| Formula | Symmetry | Theory | Result |
|---|---|---|---|
| C15H15NO4S | P-1, #2 | r²SCAN+rVV10 | EFG Vzz (N) -7.34 ×10²¹ V/m²; EFG asymmetry parameter η at the N site 0.32; N NQCC (absolute value) 3.63 MHz; highest-frequency N NQR line 3.01 MHz; EFG Vzz (S) 7.92 ×10²¹ V/m²; EFG asymmetry parameter η at the S site 0.15 |
| Al2MoV5 | I4/mmm, #139 | r²SCAN | EFG Vzz (Mo) 5.54 ×10²¹ V/m²; EFG asymmetry parameter η at the Mo site 0.00; Mo NQCC (absolute value) 2.94 MHz; highest-frequency Mo NQR line 0.883 MHz; EFG Vzz (Al) -1.39 ×10²¹ V/m²; EFG asymmetry parameter η at the Al site 0.00 |
| Cu4Au5Ge | P4/mmm | r²SCAN | EFG Vzz (Ge) 3.67 ×10²¹ V/m²; EFG asymmetry parameter η at the Ge site 0.00; Ge NQCC (absolute value) 17.4 MHz; highest-frequency Ge NQR line 2.90 MHz |
| Bi2In3Ba | C2/m, #12 | r²SCAN+rVV10 | EFG Vzz (Ba) -1.00 ×10²¹ V/m²; EFG asymmetry parameter η at the Ba site 0.25; Ba NQCC (absolute value) 5.72 MHz; highest-frequency Ba NQR line 2.89 MHz |
| CrRh4Pt4 | I4/mmm | r²SCAN | EFG Vzz (Cr) -0.47 ×10²¹ V/m²; EFG asymmetry parameter η at the Cr site 0.00; Cr NQCC (absolute value) 1.71 MHz; highest-frequency Cr NQR line 0.855 MHz; EFG asymmetry parameter η at the Rh site 0.95 |
| Rh4CaNaGe4 | P4/mmm, #123 | r²SCAN | EFG Vzz (Na) -0.77 ×10²¹ V/m²; EFG asymmetry parameter η at the Na site 0.00; Na NQCC (absolute value) 1.94 MHz; highest-frequency Na NQR line 0.971 MHz; EFG Vzz (Ca) -2.35 ×10²¹ V/m²; EFG asymmetry parameter η at the Ca site 0.00 |
| NiHf2P | P21/m, #11 | r²SCAN | EFG Vzz (Ni) -3.57 ×10²¹ V/m²; EFG asymmetry parameter η at the Ni site 0.31; Ni NQCC (absolute value) 14.0 MHz; highest-frequency Ni NQR line 7.11 MHz; EFG Vzz (P) 1.02 ×10²¹ V/m²; EFG asymmetry parameter η at the P site 0.24 |
| Zn6AgSc2 | P6/mmm, #191 | r²SCAN | EFG Vzz (Zn) -7.52 ×10²¹ V/m²; EFG asymmetry parameter η at the Zn site 0.81; Zn NQCC (absolute value) 22.2 MHz; highest-frequency Zn NQR line 6.06 MHz |
| Sr2InGe | P21/m | r²SCAN | EFG Vzz (In) 6.12 ×10²¹ V/m²; EFG asymmetry parameter η at the In site 0.23; In NQCC (absolute value) 114 MHz; highest-frequency In NQR line 18.9 MHz; EFG Vzz (Ge) 1.52 ×10²¹ V/m²; EFG asymmetry parameter η at the Ge site 0.87 |
| BaSc2Se4O12 | P-1, #2 | r²SCAN | EFG Vzz (Ba) -9.08 ×10²¹ V/m²; EFG asymmetry parameter η at the Ba site 0.74; Ba NQCC (absolute value) 51.8 MHz; highest-frequency Ba NQR line 28.2 MHz |
| Ba3Ga2Ge3 | Cmcm | r²SCAN | EFG Vzz (Ga) 2.02 ×10²¹ V/m²; EFG asymmetry parameter η at the Ga site 0.64; Ga NQCC (absolute value) 8.34 MHz; highest-frequency Ga NQR line 4.45 MHz |
| Ga2Ni2Ba | P21/c, #14 | r²SCAN | EFG Vzz (Ba) -8.67 ×10²¹ V/m²; EFG asymmetry parameter η at the Ba site 0.84; Ba NQCC (absolute value) 49.5 MHz; highest-frequency Ba NQR line 27.5 MHz |
| IrBrCl6 | C2/c, #15 | r²SCAN+rVV10 | EFG Vzz (Br) 124 ×10²¹ V/m²; EFG asymmetry parameter η at the Br site 0.06; Br NQCC (absolute value) 928 MHz; highest-frequency Br NQR line 464 MHz |
| Ga5Co6Zr | Cmmm, #65 | r²SCAN | EFG Vzz (Zr) 0.50 ×10²¹ V/m²; EFG asymmetry parameter η at the Zr site 0.33; Zr NQCC (absolute value) 2.13 MHz; highest-frequency Zr NQR line 0.626 MHz |
| LaNi6Cu6 | Immm | r²SCAN | EFG Vzz (La) 0.36 ×10²¹ V/m²; EFG asymmetry parameter η at the La site 0.69; La NQCC (absolute value) 1.80 MHz; highest-frequency La NQR line 0.367 MHz |
| Ag2PdMg | P4/mmm, #123 | r²SCAN | EFG Vzz (Mg) 0.69 ×10²¹ V/m²; EFG asymmetry parameter η at the Mg site 0.00; Mg NQCC (absolute value) 3.30 MHz; highest-frequency Mg NQR line 0.989 MHz; EFG Vzz (Pd) -4.87 ×10²¹ V/m²; EFG asymmetry parameter η at the Pd site 0.00 |
| ZnLiRbBr4 | P21/m, #11 | r²SCAN+rVV10 | EFG Vzz (Rb) -1.93 ×10²¹ V/m²; EFG asymmetry parameter η at the Rb site 0.03; Rb NQCC (absolute value) 6.22 MHz; highest-frequency Rb NQR line 3.11 MHz; EFG Vzz (Li) -0.074 ×10²¹ V/m²; EFG asymmetry parameter η at the Li site 0.71 |
| sodium zirconium arsenate | R-3c, #167 | r²SCAN | EFG Vzz (Na) -0.72 ×10²¹ V/m²; EFG asymmetry parameter η at the Na site 0.00; Na NQCC (absolute value) 1.82 MHz; highest-frequency Na NQR line 0.908 MHz; EFG Vzz (Zr) -0.94 ×10²¹ V/m²; EFG asymmetry parameter η at the Zr site 0.00 |
| AlCr2Si3 | P4mm, #99 | r²SCAN | EFG Vzz (Al) -1.50 ×10²¹ V/m²; EFG asymmetry parameter η at the Al site 0.00; Al NQCC (absolute value) 5.31 MHz; highest-frequency Al NQR line 1.59 MHz |
| VCd2Cl6 | R-3, #148 | r²SCAN+U+rVV10 | EFG Vzz (Cl) 7.38 ×10²¹ V/m²; EFG asymmetry parameter η at the Cl site 0.57; Cl NQCC (absolute value) 14.6 MHz; highest-frequency Cl NQR line 7.68 MHz |
| AgMgCaGe2 | I-4m2, #119 | r²SCAN | EFG Vzz (Ca) 0.62 ×10²¹ V/m²; EFG asymmetry parameter η at the Ca site 0.00; Ca NQCC (absolute value) 0.608 MHz; highest-frequency Ca NQR line 0.130 MHz; EFG Vzz (Mg) -0.84 ×10²¹ V/m²; EFG asymmetry parameter η at the Mg site 0.00 |
| RhZrP | Pnma, #62 | r²SCAN | EFG Vzz (P) 2.73 ×10²¹ V/m²; EFG asymmetry parameter η at the P site 0.09 |
| LiCmCl4 | I41/a | r²SCAN | EFG Vzz (Li) 0.086 ×10²¹ V/m²; EFG asymmetry parameter η at the Li site 0.00; Li NQCC (absolute value) 0.084 MHz; highest-frequency Li NQR line 0.042 MHz; EFG Vzz (Cl) -6.14 ×10²¹ V/m²; EFG asymmetry parameter η at the Cl site 0.44 |
| dipotassium hexachloroplatinate | I4/m, #87 | r²SCAN+rVV10 | EFG Vzz (K) -0.118 ×10²¹ V/m²; EFG asymmetry parameter η at the K site 0.00; K NQCC (absolute value) 0.172 MHz; highest-frequency K NQR line 0.086 MHz |